Task: estimate the HSEsol result for Ag8Al7SnTe16 in I-4.
Answer: cell volume per atom 30.4 Å^3/atom

Q: What does r²SCAN give for chromium thiophosphate in C2/m?
A: The average chromium spin moment with its induced spin polarisation included is 2.77 Bohr magnetons.

Task: estimate the r2SCAN + SOC result for electrons in InAlSe2 in C2/c (remark: The undoped crystal's own electrons and holes change the coefficient by 10 μV/K or more up to 10¹⁸ per cm³ at 600 K and up to 10¹⁹ at 900 K, and the second set's often at heavier doping and lower temperature too. Those values hang on the gap, and on giving electrons and holes the same relaxation time. r2SCAN usually makes a gap too narrow. HSE06 gives these bands a gap of 0.56 eV).
Answer: Seebeck coefficient at room temperature and a carrier concentration of 1e+18 cm⁻³ -336 μV K⁻¹, Seebeck coefficient at room temperature and a carrier concentration of 1e+19 cm⁻³ -155 μV K⁻¹ and Seebeck coefficient at room temperature and a carrier concentration of 1e+20 cm⁻³ -47 μV K⁻¹

Task: estimate the r²SCAN result for kieserite-type ZnSeO4·H2O.
Answer: E(VB) − E(VB−1) 0.13 eV

Task: estimate the r²SCAN result for silicon carbide in P3m1.
Answer: ε_s 9.9
Experiment gives SiC (6H, P63mc) a static permittivity of 10 (300 K).

Q: What does r²SCAN give for BaRhIn in C2/m?
A: The hyperbolic spectral bandwidth Δ(ħω) is 0.00 eV and the mean imaginary part of the interband dielectric function from 800 to 2500 nm is 26.

Q: What does PET-OMat-S (machine-learned potential) give for Ti3TaMn4 in Pmmm?
A: The cell volume per atom is 13.6 Å^3/atom.

Q: What does r2SCAN with HSE06 band edges give for Al on Mg's site in Ba3MgSb2O9 in P63/mmc (in the growth that favours it most)?
A: The formation energy for E_F in the middle of the band gap is -0.13 eV.

Q: What does r²SCAN give for N at the O position adjacent to W at the In position in IGZO in P2/m (an ordered alloy) (remark: N_O–W_In(+5) is lower with its parts further apart; the host may rearrange around N_O–W_In(+5); N_O–W_In(+5) may not be converged)?
A: The (5+/2+) charge transition level above the VBM is -0.50 eV.

Q: What does r²SCAN give for ScAlN2 in C2/m?
A: The a-axis lattice constant is 10.06 angstrom, the unit cell dimension b is 3.032 angstrom, the unit-cell parameter c is 5.292 angstrom, the crystallographic density D_x is 4.168 g cm⁻³, the average nearest-neighbor distance is 2.095 angstrom and the conventional unit cell angle β is 99.59 deg.

Task: estimate the HSE06 result for K4PaNp3S8 in R-3m.
Answer: calculated band gap E_g 0.00 eV

Task: estimate the LAK result for NbCo4Al in F-43m.
Answer: density of states within about 0.2 eV of the Fermi energy 1.137 states/eV per atom

Task: estimate the r²SCAN result for V4CoGaC2 in P-6m2.
Answer: crystallographic density D_x 6.56 g cm⁻³

Q: What does r²SCAN give for BaPbO3 in Imma?
A: The per-atom electron population of the occupied O(2p) states is 5.1 and the occupied O 2p band center relative to the valence band maximum is -1.41 eV.

Task: estimate the HSE06 result for Ra2AgF8 in Immm.
Answer: largest sphere-integrated F moment magnitude 0.48 Bohr magnetons

Task: estimate the r²SCAN result for Sr2Ag3Al4Sn in P-4m2.
Answer: hyperbolic spectral bandwidth Δ(ħω) 0.00 eV and mean imaginary part of the interband dielectric function from 800 to 2500 nm 33

Task: estimate the r2SCAN + SOC result for p-type carriers in AgCd2InSe4 in I-42m (remark: The undoped crystal's own electrons and holes change the coefficient by 10 μV/K or more up to 10¹⁹ per cm³ at 900 K, and the second set's often at heavier doping and lower temperature too. Those values hang on the gap, and on giving electrons and holes the same relaxation time. r2SCAN usually makes a gap too narrow. HSE06 gives these bands a gap of 1.13 eV).
Answer: Seebeck coefficient at 900 K and a carrier concentration of 1e+18 cm⁻³ 22 μV K⁻¹, Seebeck coefficient at 900 K and a carrier concentration of 1e+19 cm⁻³ 477 μV K⁻¹, Seebeck coefficient at 900 K and a carrier concentration of 1e+20 cm⁻³ 306 μV K⁻¹ and Seebeck coefficient at 900 K and a carrier concentration of 1e+21 cm⁻³ 145 μV K⁻¹

Q: What does r²SCAN give for TlCu3S2 in C2/m (remark: has imaginary modes; without LO-TO splitting)?
A: The maximum zone-center phonon frequency (no LO-TO splitting) is 328 1/cm.

Task: estimate the a dielectric-dependent hybrid + SOC result for the junction between yttrium scandate and silver tantalate, strained to LaAl0.25Ga0.75O3 (001) (remark: this method failed a lab check: barrier for electrons).
Answer: conduction-band edge of AgTaO3 above that of YScO3 -2.911 eV

Q: What does r2SCAN+rVV10 give for Ca2Ni in C2/m?
A: The magnetic moment is 0.06 μB/atom.

Task: estimate the r²SCAN result for KTaO2F in P3121.
Answer: lowest principal plasma energy 3.64 eV, intermediate principal plasma energy normalized to the largest 1, flat-surface solar absorptance 41 %, luminous transmittance in daylight (10 nm film) 89 %, plasmonic quality factor −ε_1/ε_2 at 633 nm 1.62 and optical reflectivity at a wavelength of 633 nm 61 %

Q: What does r2SCAN+U give for SrMgNiF6 in P-31c?
A: The energy above hull (E_hull) is 18 meV atom⁻¹ and the crystallographic density D_x is 3.82 g cm⁻³.

Q: What does r²SCAN give for La3Ir3Ga8 in Immm?
A: The volume-normalized absorption cross section of a small nanosphere in water (400–700 nm) is 13 μm²/μm³ and the volume-normalized absorption cross section of a small nanosphere in water (700–1350 nm) is 4.4 μm²/μm³.

Task: estimate the r2SCAN+U result for Mn(HF2)2 in Fddd.
Answer: average manganese spin moment with its induced spin polarisation included 5 Bohr magnetons

Task: estimate the r2SCAN and r2SCAN+rVV10 result for WMo3Se2S6 in P3m1.
Answer: high-frequency relative permittivity 11.8, lattice contribution to the static dielectric constant 0.14, refractive index n 3.44, Δn 1.409, reflectance in the transparent region below the gap 0.302 and optical polarizability 41.9 Å³ per formula unit

Q: What does r2SCAN+rVV10 give for K4Na2SbAs in P-6m2?
A: The u_rms,∥c(As, 298 K) is 0.136 angstrom and the rms displacement of As perpendicular to c at 298 K is 0.131 angstrom.

Q: What does r2SCAN+rVV10 give for Cs2PuI2Cl4 in I4/mmm?
A: The energy above hull (E_hull) is 45 meV atom⁻¹, the atomization energy per atom is 3.52 eV atom⁻¹, the crystallographic density D_x is 4.55 g cm⁻³ and the E_form (SOC) is -2.034 eV atom⁻¹.

Q: What does r2SCAN+U and HSE06 give for YBi2MnO6 in P1?
A: The ε_s is 29.6.

Q: What does PBEsol give for In3Al2AsSb4 in R3m (+1% biaxial strain in the (10-10) plane)?
A: The lowest optical-branch frequency at the BZ center (negative for an imaginary mode) is 27.44 1/cm.

Q: What does r²SCAN give for Ba2Ru2As2N in C2/m?
A: The color coordinate L* is 71, the CIELAB a* is -1, the b* value is 2 and the C* (CIELAB color) is 3.

Task: estimate the DD-RSH-CAM result for C10H10Cl2HgN6O2 in P-1 (at 4.5 GPa).
Answer: calculated band gap E_g 4.63 eV

Task: estimate the HSE06 result for Pm at the Ca position in double perovskite Sr2CaWO6 in P21/c (remark: further charges may be stable; 4f levels left out).
Answer: (+/0) charge transition level above the VBM 4.31 eV and (+/0) charge transition level below the CBM 0.32 eV